r2SCAN with HSE06 band edges predicts that Ba vacancy in Ba2Hf3O8 (space group C2/m) has a photoluminescence linewidth at 300 K for recombination of a conduction-band electron with the defect in charge state -1 of 0.74 eV.

r2SCAN with HSE06 band edges gives interstitial Ga in hexagonal InGaO3 (space group P63/mmc) (remark: further charges may be stable) a PL FWHM (300 K, hole capture, initial charge +1) of 0.48 eV.

r2SCAN with HSE06 band edges gives substitutional nickel on the tin site in SnZn₂SiN₄ (space group Pmn2₁) (remark: further charges may be stable) a photoluminescence linewidth at 300 K for recombination of a conduction-band electron with the defect in charge state 0 of 0.34 eV.

r2SCAN+rVV10 with HSE06 band edges predicts that the sulfur self-interstitial in cadmium sulphide (space group P6₃mc) has a photoluminescence linewidth at 300 K for recombination of a conduction-band electron with the defect in charge state +1 of 0.38 eV.

r2SCAN+rVV10 with HSE06 band edges gives substitutional tin on the antimony site in TiBa₄Sb₄ (space group P4₂/nmc) a PL FWHM (300 K, hole capture, initial charge -1) of 0.23 eV.

r2SCAN with HSE06 band edges gives O vacancy in orthorhombic LaScO3 (space group Pnma) (site 4c at 0.47 0.25 0.6) (remark: further charges may be stable) a PL FWHM (300 K, hole capture, initial charge +1) of 0.57 eV.

r2SCAN+rVV10 with HSE06 band edges gives hydrogen in an interstitial position in vanadium oxyphosphate (space group P4/n) (remark: further charges may be stable) a PL FWHM (300 K, hole capture, initial charge 0) of 0.66 eV.

r2SCAN+rVV10 with HSE06 band edges gives an aluminum vacancy in Al₃GaSb₄ (space group P-43m) a PL FWHM (300 K, hole capture, initial charge -2) of 0.17 eV.

r2SCAN with HSE06 band edges predicts that Li on Mg's site in clinoenstatite (MgSiO3) (space group P21/c) (site 4e at 0.24 0.01 0.46) (remark: further charges may be stable) has a photoluminescence linewidth at 300 K for recombination of a conduction-band electron with the defect in charge state 0 of 0.85 eV.

r2SCAN with HSE06 band edges predicts that substitutional cobalt on the silicon site in 9R-barium metasilicate (6c lattice site at (0, 0, 0.38) in reduced coordinates) (remark: Its formation energy is below zero at every Fermi level, so either the crystal takes up this defect in bulk, or a competing phase that would limit it isn't listed) has a photoluminescence linewidth at 300 K for recombination of a conduction-band electron with the defect in charge state 0 of 0.59 eV.

r2SCAN with HSE06 band edges predicts that an oxygen vacancy in HfNa₂Si₂O₇ (space group P-1) (Wyckoff 2i, at 0.32 0.78 0.04 in direct coordinates) has a photoluminescence linewidth at 300 K for recombination of a conduction-band electron with the defect in charge state +1 of 0.86 eV.

r2SCAN with HSE06 band edges gives N on S's site in CdZnS2 (space group Pna21) (site 4a at 0.07 0.61 0.64) (remark: further charges may be stable) a photoluminescence linewidth at 300 K for recombination of a conduction-band electron with the defect in charge state 0 of 0.28 eV.

r2SCAN with HSE06 band edges gives an yttrium vacancy in strontium yttrium oxide (space group Cmcm) a photoluminescence linewidth at 300 K for recombination of a conduction-band electron with the defect in charge state -2 of 0.63 eV.

r2SCAN with HSE06 band edges gives a calcium vacancy in monocalcium aluminate (space group P2₁/m) a photoluminescence linewidth at 300 K for recombination of a conduction-band electron with the defect in charge state -1 of 0.76 eV.

r2SCAN with HSE06 band edges gives substitutional carbon on the nitrogen site in Ba₂Si₅N₈ (space group Pmn2₁) (2a (0, 0.58, 0.1)) (remark: further charges may be stable) a photoluminescence linewidth at 300 K for recombination of a conduction-band electron with the defect in charge state 0 of 0.65 eV.

r2SCAN+rVV10 with HSE06 band edges gives Te vacancy in Mg2TeS (space group P3m1) (remark: further charges may be stable) a photoluminescence linewidth at 300 K for recombination of a conduction-band electron with the defect in charge state +1 of 0.50 eV.

r2SCAN with HSE06 band edges gives N on S's site in AgGaSiS4 (space group I-4) (remark: further charges may be stable) a photoluminescence linewidth at 300 K for recombination of a conduction-band electron with the defect in charge state 0 of 0.40 eV.

r2SCAN with HSE06 band edges predicts that substitutional chromium on the zinc site in ZnCaSrP₂ (space group Cmc2₁) has a PL FWHM (300 K, hole capture, initial charge -1) of 0.30 eV.

r2SCAN with HSE06 band edges predicts that a cadmium vacancy in Cd₂K₃SbO₆ (space group C2/m) has a photoluminescence linewidth at 300 K for recombination of a conduction-band electron with the defect in charge state -1 of 0.59 eV.

r2SCAN+rVV10 with HSE06 band edges gives K on La's site in KLaS2 (space group R-3m) a photoluminescence linewidth at 300 K for recombination of a conduction-band electron with the defect in charge state -1 of 0.43 eV.

r2SCAN with HSE06 band edges gives substitutional yttrium on the cadmium site in PdCdF₆ (space group R-3) (remark: further charges may be stable) a PL FWHM (300 K, hole capture, initial charge 0) of 0.61 eV.

r2SCAN+rVV10 with HSE06 band edges gives Se vacancy in WMoTe2Se2 (space group P-6m2) (remark: further charges may be stable) a PL FWHM (300 K, hole capture, initial charge -1) of 0.19 eV.

r2SCAN with HSE06 band edges predicts that substitutional nitrogen on the sulfur site in TiCu₂Rb₂S₄ (space group P4₂/mcm) has a photoluminescence linewidth at 300 K for recombination of a conduction-band electron with the defect in charge state 0 of 0.34 eV.

r2SCAN with HSE06 band edges predicts that substitutional nitrogen on the oxygen site in Ta₄Ag₂O₁₁ (space group R-3c) (crystallographic site 36f, atomic coordinates (0.03, 0.28, 0.53)) has a photoluminescence linewidth at 300 K for recombination of a conduction-band electron with the defect in charge state 0 of 0.60 eV.

r2SCAN+rVV10 with HSE06 band edges gives substitutional phosphorus on the sulfur site in berndtite (tin(IV) sulfide) (space group P-3m1) (remark: further charges may be stable) a photoluminescence linewidth at 300 K for recombination of a conduction-band electron with the defect in charge state 0 of 0.36 eV.

r2SCAN+rVV10 with HSE06 band edges gives substitutional antimony on the tin site in tin(IV) iodate (space group P-1) a PL FWHM (300 K, hole capture, initial charge -1) of 0.63 eV.

r2SCAN with HSE06 band edges predicts that Ge on Si's site in BaGeSi3O9 (space group P-6c2) has a PL FWHM (300 K, hole capture, initial charge -2) of 0.83 eV.

r2SCAN with HSE06 band edges predicts that interstitial N in orthorhombic ZnGeN2 (space group Pna21) has a PL FWHM (300 K, hole capture, initial charge 0) of 0.61 eV.

r2SCAN with HSE06 band edges predicts that substitutional fluorine on the oxygen site in Bi₆HfO₁₆P₂ (space group C2) (Wyckoff site 2b, x = 0, y = 0.76, z = 0.5) has a PL FWHM (300 K, hole capture, initial charge 0) of 0.67 eV.

r2SCAN with HSE06 band edges predicts that P on Si's site in AgCuCdSiSe4 (space group I-4) has a PL FWHM (300 K, hole capture, initial charge 0) of 0.29 eV.

r2SCAN with HSE06 band edges gives substitutional bromine on the selenium site in chalcopyrite CuBSe₂ (space group I-42d) a PL FWHM (300 K, hole capture, initial charge 0) of 0.26 eV.

r2SCAN with HSE06 band edges gives a gallium vacancy in calcium gallate (space group Pna2₁) (4a (0.15, 0.24, 0.35)) (remark: further charges may be stable) a PL FWHM (300 K, hole capture, initial charge -3) of 0.52 eV.